HSE06+SOC predicts that hole carriers in apatite-type Sr5As3O12F (remark: The holes are so heavy that they may hop rather than move in bands, which the calculation assumes) has a peak relaxation-time-normalized power factor at 300 K of 4.0 ×10¹⁰ W/(m K² s), a peak relaxation-time-normalized power factor at 600 K of 5.3 ×10¹⁰ W/(m K² s) and a peak relaxation-time-normalized power factor at 900 K of 5.2 ×10¹⁰ W/(m K² s).
r2SCAN+SOC predicts that electron transport in ZnHfN2 (zinc hafnium nitride) (space group P3m1) has a peak relaxation-time-normalized power factor at 300 K of 57 ×10¹⁰ W/(m K² s), a peak relaxation-time-normalized power factor at 600 K of 100 ×10¹⁰ W/(m K² s) and a peak relaxation-time-normalized power factor at 900 K of 130 ×10¹⁰ W/(m K² s).
r2SCAN+SOC predicts that electron transport in ordered Hg0.5Cd0.5Te (space group Pmn21) (remark: The undoped crystal's own electrons and holes change the coefficient by 10 μV/K or more up to 10¹⁸ per cm³ at 600 K and up to 10¹⁸ at 900 K, and the second set's often at heavier doping and lower temperature too. Those values hang on the gap, and on giving electrons and holes the same relaxation time. r2SCAN usually makes a gap too narrow. HSE06 gives these bands a gap of 0.45 eV) has a (S²σ/τ)_max at T = 600 K subject to abs(S) ≥ 100 μV/K of 1.7 ×10¹⁰ W/(m K² s) and a (S²σ/τ)_max at T = 900 K subject to abs(S) ≥ 100 μV/K of 3.5 ×10¹⁰ W/(m K² s).
HSE06+SOC predicts that holes in CdAlSbSe (space group R3m) has a (S²σ/τ)_max at T = 900 K subject to abs(S) ≥ 100 μV/K of 20 ×10¹⁰ W/(m K² s).
HSE06+SOC gives hole carriers in NaNbN2 (sodium niobium nitride) (space group R-3m) a peak relaxation-time-normalized power factor at 300 K of 17 ×10¹⁰ W/(m K² s), a peak relaxation-time-normalized power factor at 600 K of 57 ×10¹⁰ W/(m K² s) and a peak relaxation-time-normalized power factor at 900 K of 100 ×10¹⁰ W/(m K² s).
r2SCAN+SOC gives holes in ScAgSn (space group P-62m) (remark: The undoped crystal's own electrons and holes change the coefficient by 10 μV/K or more up to 10²¹ per cm³ at 300 K, up to 10²¹ at 600 K and up to 10²¹ at 900 K, and the second set's often at heavier doping and lower temperature too. Those values, of which some even have their sign reversed, hang on the overlap, and on giving electrons and holes the same relaxation time. r2SCAN can close a real gap. HSE06 gives these bands no gap) a peak relaxation-time-normalized power factor at 300 K of 0.92 ×10¹⁰ W/(m K² s), a peak relaxation-time-normalized power factor at 600 K of 5.1 ×10¹⁰ W/(m K² s) and a peak relaxation-time-normalized power factor at 900 K of 12 ×10¹⁰ W/(m K² s).
HSE06+SOC gives electron transport in SnK2As2S6 (space group P-3) a peak relaxation-time-normalized power factor at 300 K of 3.1 ×10¹⁰ W/(m K² s), a peak relaxation-time-normalized power factor at 600 K of 8.6 ×10¹⁰ W/(m K² s) and a peak relaxation-time-normalized power factor at 900 K of 15 ×10¹⁰ W/(m K² s).
r2SCAN+SOC gives hole carriers in TiK2Si6O15 (space group P-1) (remark: The holes are so heavy that they may hop rather than move in bands, which the calculation assumes) a peak relaxation-time-normalized power factor at 300 K of 8.7 ×10¹⁰ W/(m K² s), a peak relaxation-time-normalized power factor at 600 K of 9.6 ×10¹⁰ W/(m K² s) and a peak relaxation-time-normalized power factor at 900 K of 9.5 ×10¹⁰ W/(m K² s).
HSE06+SOC gives electron transport in ordered ZnTe0.5Se0.5 (space group I-42d) a (S²σ/τ)_max at T = 900 K subject to abs(S) ≥ 100 μV/K of 7.1 ×10¹⁰ W/(m K² s).
r2SCAN+SOC gives electron transport in SrCa3Ti4O12 (strontium calcium titanium oxide) (space group Pm) a peak relaxation-time-normalized power factor at 300 K of 23 ×10¹⁰ W/(m K² s), a peak relaxation-time-normalized power factor at 600 K of 60 ×10¹⁰ W/(m K² s) and a peak relaxation-time-normalized power factor at 900 K of 92 ×10¹⁰ W/(m K² s).
r2SCAN+SOC gives electrons in ThPtSn (space group F-43m) (remark: The undoped crystal's own electrons and holes change the coefficient by 10 μV/K or more up to 10¹⁸ per cm³ at 600 K and up to 10¹⁹ at 900 K, and the second set's often at heavier doping and lower temperature too. Those values hang on the gap, and on giving electrons and holes the same relaxation time. HSE06 gives these bands a gap of 0.95 eV) a (S²σ/τ)_max at T = 300 K subject to abs(S) ≥ 100 μV/K of 25 ×10¹⁰ W/(m K² s).
r2SCAN+SOC predicts that holes in SrYCuTe3 (space group Cmcm) (remark: The undoped crystal's own electrons and holes change the coefficient by 10 μV/K or more up to 10¹⁹ per cm³ at 900 K, and the second set's often at heavier doping and lower temperature too. Those values hang on the gap, and on giving electrons and holes the same relaxation time. r2SCAN usually makes a gap too narrow. HSE06 gives these bands a gap of 0.97 eV) has a peak relaxation-time-normalized power factor at 300 K of 4.3 ×10¹⁰ W/(m K² s), a peak relaxation-time-normalized power factor at 600 K of 13 ×10¹⁰ W/(m K² s) and a peak relaxation-time-normalized power factor at 900 K of 22 ×10¹⁰ W/(m K² s).